Computed values

At the r2SCAN+U+rVV10 level, MnReI₆ [P6̄2m, No. 189] shows a conventional cell volume of 573.3 Å³ and a number of atoms in the cell of 16. At the PET-OMat-S (machine-learned potential) level, TaTiRu₄Rh₂ [P4/mmm, No. 123] shows a conventional cell volume of 116.2 Å³ and a number of atoms in the cell of 8. According to PBEsol, Y₂TiAl₃ [R3̄m, No. 166] has a conventional cell volume (hexagonal axes) of 367.4 Å³ and a number of formula units Z of 3. According to PET-OMat-S (machine-learned potential), Sr₃NiO [Pm3̄m, No. 221] has a conventional cell volume of 133.3 Å³ and a number of formula units Z of 1. At the r2SCAN+D4 level, tetragonal SrC2 [I4/mmm] shows a conventional cell volume of 113.5 Å³ and a number of formula units Z of 2. At the r2SCAN+rVV10 level, GdMnSc₂₂Te₁₂Se₂₄ [Pmm2, No. 25] shows a conventional cell volume of 1599 Å³, a number of atoms in the cell of 60 and a volume per atom of 26.65 Å³. According to Stillinger-Weber (force field), HgS [P6₃mc, No. 186] has a conventional cell volume (16 atoms) of 402.0 Å³. According to MACE-MPA-0 (machine-learned potential), Mn₂Fe₃Ni₂ [I4mm, No. 107] has a conventional cell volume of 157.1 Å³ and a number of atoms in the cell of 14. At the PBE+D3(BJ) level, In2TeSe [Cm] shows a conventional cell volume of 768.5 Å³ and a number of atoms in the cell of 24. According to LDA, Cd₃Ag [Cmmm, No. 65] has a conventional cell volume (8 atoms) of 148.3 Å³. According to r2SCAN, Ti3Pd [Pm-3n] has a conventional cell volume (8 atoms) of 129.1 Å³. According to r2SCAN, SrMg₂Ga₂N₄ [Cm, No. 8] has a conventional cell volume of 230.9 Å³ and a number of formula units Z of 2. At the OFR2 level, MgCdZnTe₃ [Imm2, No. 44] shows a conventional cell volume of 378.4 Å³ and a number of atoms in the cell of 12. According to r2SCAN, CoIn₃ [P4₂/mnm, No. 136] has a conventional cell volume of 327.8 Å³ and a number of formula units Z of 4. According to PET-OMat-S (machine-learned potential), SrCuF₄ [Cmcm, No. 63] has a conventional cell volume of 346.8 Å³ and a number of formula units Z of 4. According to rev-vdW-DF2, ZrN2O6F2 [P-3m1] has a conventional cell volume (Z = 1) of 130.5 Å³.